We ran AM05 on Be2CdZnS4 [P3m1] and found that its electron band mass is 0.29 m_0.

When TlBe2(BO3)F2 [R32] is calculated with r2SCAN, the average Tl vibrational frequency ω_av is 44 cm^-1, the average Be vibrational frequency ω_av is 699 cm^-1, the average B vibrational frequency ω_av is 936 cm^-1, the average O vibrational frequency ω_av is 572 cm^-1 and the average F vibrational frequency ω_av is 258 cm^-1.

When Y2SiI2 [R-3m] is calculated with r²SCAN+rVV10 shifted to the HSE06 gap, the theoretical absorption edge offset above E_g is 0.45 eV, the lowest photon energy with direct absorption coefficient α_dir ≥ 10 μm⁻¹ is 0.94 eV and the ideal solar cell efficiency for a 0.5 μm thick absorber with direct absorption only is 9.6 %.

We ran r²SCAN + spin-orbit coupling on holes in AsSeI [P21/c] and found that its Seebeck coefficient S at T = 600 K and doping concentration 1e+18 cm⁻³ is 719 μV K⁻¹, its Seebeck coefficient S at T = 600 K and doping concentration 1e+19 cm⁻³ is 521 μV K⁻¹, its Seebeck coefficient S at T = 600 K and doping concentration 1e+20 cm⁻³ is 322 μV K⁻¹ and its Seebeck coefficient S at T = 600 K and doping concentration 1e+21 cm⁻³ is 122 μV K⁻¹.

When CoPd4Al5 [P4/mmm] is calculated with r2SCAN, the logarithmic volume derivative of the magnetic moment is 1.71 and the bulk modulus (K) is 170 GPa.

We ran r2SCAN on Sc2MgPt4In [P4/mmm] and found that its density ρ is 12.3 g cm⁻³.

When HfZrO4 [P-4m2] is calculated with r2SCAN, the specific heat (300 K) is 0.349 J/(g K).

We ran r2SCAN on Ir2PtB2 [I4/mmm] and found that its theoretical energy band gap is 0.0 eV.